Simulation summary

Cr₃Ni₁₂Zn (P4/mmm); r²SCAN; resistivity times mean free path along worst axis: 45.8 ×10⁻¹⁶ Ω m²; spin polarisation of current: 9 %
LaCoN₃ (P1̄); r²SCAN; energy above hull: 38 meV/atom; cohesive energy: 5.21 eV/atom; density: 5.84 g/cm³
ZrPdAgTl (F4̄3m); r²SCAN; formation energy: -0.26 eV/atom
RbCoO₆Br (P312); TM; largest spin moment on one atom: 0.606 μB
CuAsO₃ (R3̄), (101̄1) slab, top layer Cu, then O; r²SCAN; work function: 5.77 eV
PtAu(SO₄)₂ (C2/m); r2SCAN shifted to the HSE06 gap; refractive index at long wavelengths: 2.01; electronic permittivity: 4.03; birefringence at long wavelengths: 0.097; birefringence at 589 nm: 1.138; onset of direct absorption at 1 per μm: 1.91 eV
Rb2K2BeAsP (R3m); r²SCAN (remark: without LO-TO splitting); highest zone-center phonon frequency: 837 cm-1
wurtzite-kesterite Ag₂ZnSiS₄, silver diffusion via vacancies, ion charge: 1, path: the easiest; HSE06 on a learned potential's paths; migration barrier: 0.50 eV